Q: What does PET-MAD-S 1.6 (machine-learned potential) give for Cd2Hg2SeSTe2 (Pmm2)?
A: The cell volume is 250.4 Å³ and the number of formula units Z is 1.

Task: estimate the DFT-LDA result for A15 GeTa3.
Answer: cell volume (8 atoms) 130.7 Å³

Task: estimate the PET-OMat-S (machine-learned potential) result for AlW3 (P4/mmm, tetragonal).
Answer: cell volume (4 atoms) 63.31 Å³ and volume per atom 15.83 Å³

Q: What does SOGGA give for Mg3GeO (Pm-3m)?
A: The cell volume is 74.05 Å³ and the number of formula units Z is 1.

Q: What does r2SCAN+rVV10 give for Cu2CdSnSe3S (Cm)?
A: The cell volume is 373.0 Å³ and the number of formula units Z is 2.

Q: What does rev-vdW-DF2 give for magnesite (magnesium carbonate)?
A: The cell volume (hexagonal axes, Z = 6) is 282.6 Å³ and the volume per atom is 9.420 Å³.

Q: What does r2SCAN meta-GGA give for Li5PSe (P4/mmm, tetragonal)?
A: The cell volume (Z = 1) is 106.1 Å³.

Task: estimate the r2SCAN meta-GGA result for BeNaP (P63/mmc, hexagonal).
Answer: cell volume (Z = 2) 102.0 Å³ and volume per atom 17.00 Å³

Task: estimate the PBE+D3(BJ) result for MgB2Br8 (P-3m1).
Answer: cell volume 332.6 Å³ and number of formula units Z 1

Task: estimate the r2SCAN+rVV10 result for HgMoTe2 (P-6m2).
Answer: cell volume 106.9 Å³ and number of atoms in the cell 4

Task: estimate the PET-MAD-S 1.6 (machine-learned potential) result for HfZrTi2S8 (P1).
Answer: cell volume (12 atoms) 224.4 Å³ and volume per atom 18.70 Å³

Task: estimate the r2SCAN meta-GGA result for GeSmZn (P63/mmc, hexagonal).
Answer: cell volume 252.7 Å³ and number of formula units Z 4

Q: What does r2SCAN meta-GGA give for MgCu2SiS4 (Pmn21)?
A: The cell volume (Z = 2) is 298.1 Å³ and the volume per atom is 18.63 Å³.

Q: What does PBE+D3(BJ) give for zinc tin nitride (P-6m2, hexagonal)?
A: The cell volume (4 atoms) is 59.07 Å³.

Task: estimate the r2SCAN+rVV10 result for lithium iron sulfide (P3m1, trigonal).
Answer: cell volume 79.95 Å³, number of atoms in the cell 5 and volume per atom 15.99 Å³

Q: What does DFT (PBE) give for AlGaO6Sc2 (R3, rhombohedral)?
A: The cell volume (hexagonal axes, 30 atoms) is 316.7 Å³.

Task: estimate the HSE06 hybrid DFT result for NPtTi3 (Pm-3m, cubic).
Answer: cell volume (5 atoms) 67.08 Å³

Q: What does r2SCAN meta-GGA give for magnesium fluoride (Pa-3, cubic)?
A: The cell volume (12 atoms) is 120.7 Å³ and the volume per atom is 10.06 Å³.

Task: estimate the RPBE result for anti-CdI2-type tantalum hemicarbide.
Answer: cell volume 42.49 Å³ and number of formula units Z 1

Task: estimate the MACE-MPA-0 (machine-learned potential) result for silver chromium disulfide (R3m, rhombohedral).
Answer: cell volume (hexagonal axes) 225.2 Å³ and number of formula units Z 3

Q: What does BEEF-vdW give for Ir4CuPd3 (Fmm2)?
A: The cell volume (Z = 4) is 471.8 Å³.

Q: What does GFN1-xTB (tight binding) give for Si2Sn (P-3m1, trigonal)?
A: The cell volume (Z = 2) is 150.3 Å³ and the volume per atom is 25.04 Å³.

Q: What does DFT (PBEsol) give for AlY4Zn3 (R-3m, rhombohedral)?
A: The cell volume (hexagonal axes, 24 atoms) is 530.6 Å³.

Q: What does r2SCAN+rVV10 give for BaInKP2 (Pbcm, orthorhombic)?
A: The cell volume (Z = 4) is 613.4 Å³ and the volume per atom is 30.67 Å³.

Task: estimate the r2SCAN meta-GGA result for CoGa2GeNi2 (Cmmm, orthorhombic).
Answer: cell volume (24 atoms) 329.5 Å³

Q: What does r2SCAN meta-GGA give for AuBa2O6W (C2/m, monoclinic)?
A: The cell volume (20 atoms) is 304.4 Å³ and the volume per atom is 15.22 Å³.

Q: What does DFT (PBE) give for Er2MnS4 (P21, monoclinic)?
A: The cell volume is 294.8 Å³ and the number of formula units Z is 2.

Q: What does r2SCAN meta-GGA give for DyFe6GaGe5 (P-6m2, hexagonal)?
A: The cell volume is 185.6 Å³, the number of formula units Z is 1 and the volume per atom is 14.28 Å³.

Task: estimate the r2SCAN meta-GGA result for GaOSr (P21/m, monoclinic).
Answer: cell volume (Z = 6) 317.5 Å³ and volume per atom 17.64 Å³

Q: What does SevenNet-0 (machine-learned potential) give for CTi2 (P-3m1)?
A: The cell volume (3 atoms) is 39.77 Å³ and the volume per atom is 13.26 Å³.

Q: What does MS-B86bl give for lithium metaaluminate (P63/mmc, hexagonal)?
A: The cell volume is 79.39 Å³, the number of atoms in the cell is 8 and the volume per atom is 9.923 Å³.

Task: estimate the PET-OMat-S (machine-learned potential) result for AsPd4 (P-421c, tetragonal).
Answer: cell volume (10 atoms) 158.8 Å³